With PET-OMat, harmonic, on a structure that the potential relaxed and DFT didn't, we obtain for LaCoHf2N4 in Immm a MLIP-predicted lowest ω_opt(Γ) (< 0 if imaginary) of 85 cm-1, a highest zone-centre mode wavenumber from an ML force field neglecting LO/TO splitting of 670 cm-1, a lowest phonon frequency at cell-doubling wavevectors from a machine-learning potential (negative if imaginary) of 73 cm-1, a most negative phonon frequency (MLIP, 0 if no imaginary modes) of 0 cm-1, a MLIP maximum phonon frequency of 702 cm-1 and a MLIP-predicted mean phonon wavenumber of 327 cm-1. Calculations on sudburyite (PdSb) in P63/mmc with a learned potential, harmonic, on a structure that the potential relaxed and DFT didn't yield a MLIP-predicted lowest ω_opt(Γ) (< 0 if imaginary) of 97 cm-1, a highest zone-centre mode wavenumber from an ML force field neglecting LO/TO splitting of 207 cm-1, a lowest phonon frequency at cell-doubling wavevectors from a machine-learning potential (negative if imaginary) of 41 cm-1, a most negative phonon frequency (MLIP, 0 if no imaginary modes) of 0 cm-1, a MLIP maximum phonon frequency of 225 cm-1 and a MLIP-predicted mean phonon wavenumber of 123 cm-1. With a learned potential, harmonic, on a structure that the potential relaxed and DFT didn't, we obtain for BSF7 in P213 a MLIP-predicted lowest ω_opt(Γ) (< 0 if imaginary) of -13 cm-1, a highest zone-centre mode wavenumber from an ML force field neglecting LO/TO splitting of 1174 cm-1, a lowest phonon frequency at cell-doubling wavevectors from a machine-learning potential (negative if imaginary) of -9 cm-1 and a MLIP maximum phonon frequency of 1193 cm-1. With PET-MAD, harmonic, on a structure that the potential relaxed and DFT didn't, we obtain for BaCaSn2Sb4 in P2_1/m a MLIP-predicted lowest ω_opt(Γ) (< 0 if imaginary) of 22 cm-1, a highest zone-centre mode wavenumber from an ML force field neglecting LO/TO splitting of 186 cm-1, a lowest phonon frequency at cell-doubling wavevectors from a machine-learning potential (negative if imaginary) of 11 cm-1, a most negative phonon frequency (MLIP, 0 if no imaginary modes) of 0 cm-1, a MLIP maximum phonon frequency of 188 cm-1 and a MLIP-predicted mean phonon wavenumber of 101 cm-1.